First-principles data

Formula  Space group  Functional  Remark  Formation energy referenced to the Fm-3m phases of PbSe and CdSe [meV/atom]
Cd5PbSe6  C2/m  HSE  doubtful: it includes the strain energy of another functional's geometry  -35.58